Compound  Symmetry  Theory  Result
Mg$_2$Cd$_2$CaZnO$_6$  Cm  r²SCAN+D3(BJ)-ATM  unit-cell volume 334.9 Å³; number of atoms in the cell 24
CoSb2O3I2  P-1  r²SCAN+U+rVV10  conventional cell volume 373.6 Å³; number of atoms in the cell 16; volume per atom 23.35 Å³
Na3SnS3  C2/m  r²SCAN+rVV10  unit-cell volume (28 atoms) 714.6 Å³; volume per atom 25.52 Å³
hexagonal Mg$_3$BN$_3$  -  AM05  unit cell volume 174.2 Å³; number of formula units Z 2
SiGeC14  Imm2  PET-MAD-S 1.6 (machine-learned potential)  cell volume V 224.5 Å³; number of atoms in the cell 32
K$_2$PbS$_2$  P2$_1$/c  r²SCAN+rVV10  unit cell volume (Z = 4) 624.2 Å³
vlasovite (Na$_2$ZrSi$_4$O$_{11}$)  C2/c  r2SCAN  volume of the conventional unit cell 945.4 Å³; number of formula units Z 4
OICl  R-3  PBEsol  unit-cell volume (hexagonal axes) 1370 Å³; number of formula units Z 18; volume per atom 25.37 Å³